| Compound | Space group | System | Functional | Remark | Result |
|---|---|---|---|---|---|
| PbGeO4 | P-421m | - | r2SCAN meta-GGA | - | lowest zone-centre optic mode frequency (negative when imaginary) 87.81 1/cm |
| VO(PO4) | P4/n | Co on V's site | HSE06 hybrid DFT | - | (+/-) CTL above the VBM 1.01 eV; (+/-) CTL below the CBM 2.09 eV; (-/2-) CTL above the VBM 2.15 eV; (-/2-) CTL below the CBM 0.95 eV |
| SrMgPtZn2 | #44 | - | r2SCAN meta-GGA | - | electronic DOS at the Fermi energy 0.41 per eV per atom |
| Pt3Ag | #166 | - | DFT (PBEsol) | - | E_form 0.00 eV atom⁻¹ |
| Ca2MgAsP | #36 | CB electrons | r2SCAN+SOC | - | peak thermoelectric power factor per relaxation time at 300 K 6.2 ×10¹⁰ W/(m K² s); peak thermoelectric power factor per relaxation time at 600 K 18 ×10¹⁰ W/(m K² s); peak thermoelectric power factor per relaxation time at 900 K 32 ×10¹⁰ W/(m K² s) |
| Hf2MoO6 | #2 | absolute temperature 600 K | r2SCAN+U | - | κ_ph ∥ a 12 W m-1 K-1; κ_L along b 7.2 W m-1 K-1; κ_L,c 8.3 W m-1 K-1 |
| Pd4AuB | #12 | - | isotropic Eliashberg theory in r2SCAN | - | r2SCAN superconducting transition temperature from isotropic Eliashberg theory 0.0 K |
| AgAlSnSe4 | #82 | - | DFT (PBEsol) | - | lowest zone-centre optic mode frequency (negative when imaginary) 46.82 1/cm |
| (NH4)2In2B2P4O16(OH)2 | #2 | - | r2SCAN meta-GGA | - | rate of change of the band gap with pressure 83.4 meV/GPa; theoretical hydrostatic deformation potential of the gap (dE_g/dlnV) -5.00 eV; theoretical volume deformation potential of the minimum direct band gap -5.00 eV; incompressibility K 60.0 GPa |
| Tb2O2Te (101)/SiC2N4 (110) heterojunction | - | - | r2SCAN+rVV10 with HSE06 band edges | 4f levels left out | valence-band offset (Tb2O2Te minus SiC2N4) 1.49 eV; conduction-band offset (Tb2O2Te minus SiC2N4) -2.31 eV |
| CdGa4P4S | #160 | Sm_Cd center, in the growth environment that most promotes this defect | r2SCAN with HSE06 band edges | - | energy of defect formation with the Fermi level at the gap centre 1.96 eV |
| C10H9Mo2N3O8 | #2 | - | r2SCAN+rVV10 | - | NN N–H separation 1.03 angstrom; NN C–H separation 1.08 angstrom; NN C–O separation 1.25 angstrom; shortest N–N distance 1.33 angstrom; NN C–N separation 1.34 angstrom; NN Mo–O separation 1.70 angstrom |
| titanite-type CaSi2O5 | #15 | - | r2SCAN meta-GGA | - | average QTAIM atomic volume of Ca 11.0 Å^3; average QTAIM atomic volume of Si 2.7 Å^3; average QTAIM atomic volume of O 12.8 Å^3 |
| Cs5Tl2Br12 | #2 | - | r2SCAN+rVV10 | - | DOS-weighted average of E − E_VBM over occupied Br 4p states -1.66 eV |
| Ti2VSnSe8 | P3m1 | on the lattice of W2VSnSe8 | r2SCAN+rVV10 | - | theoretical E_g 0.00 eV |
| K2HgNpCl6 | R3 | - | r2SCAN+rVV10 | - | effective density of states at the valence band edge at 300 K 1.7e+20 per cm³; ΔE to next VB (same spin) 0.17 eV; energy separation between the spin-up and spin-down valence-band maxima 0.16 eV |
| Sc3TaO7 | #20 | - | r2SCAN meta-GGA | - | theoretical E_g 3.97 eV |
| Pm-3m HfRu(111) on R-3c FeBO3(0001) | - | - | r2SCAN+rVV10 | this method failed a lab check: work of separation | W_sep 2.64 J/m^2 |
| CaZn3(CO3)4 | #155 | - | r2SCAN meta-GGA | - | NN C–O separation 1.28 angstrom; NN Zn–O separation 2.04 angstrom; NN Ca–O separation 2.38 angstrom |
| VNi3Ga2 | #123 | - | r2SCAN meta-GGA | - | number of electrons in occupied 3d states per V atom 3.9; barycentre of the filled part of the V 3d band referenced to the Fermi energy -2.10 eV; number of electrons in occupied 3d states per Ni atom 8.9; barycentre of the filled part of the Ni 3d band referenced to the Fermi energy -2.39 eV; number of electrons in occupied 4s states per Ga atom 1.1; barycentre of the filled part of the Ga 4s band referenced to the Fermi energy -7.89 eV |
| a-Sb0.38Te0.37Ge0.25 | - | - | r2SCAN+rVV10 | a learned potential made the glass | harmonic phonon specific heat at 500 K 0.221 J/g·K; harmonic phonon specific heat at 600 K 0.222 J/g·K |
| Ca2AuZn | P21/m | - | r2SCAN meta-GGA | - | average QTAIM atomic volume of Ca 15.9 Å^3; average QTAIM atomic volume of Au 39.7 Å^3; average QTAIM atomic volume of Zn 31.2 Å^3 |
| Ba2Pt4Ga3Bi | #115 | - | r2SCAN meta-GGA | - | total DOS at the Fermi energy calculated with SOC 0.42 per eV per atom |
| ScAlSi2 | #164 | - | r2SCAN meta-GGA | - | unit-cell edge length a 4.039 angstrom; c-axis lattice parameter 10.09 angstrom; density ρ 2.986 g/cm³; average distance from each atom to its closest neighbor 2.520 angstrom |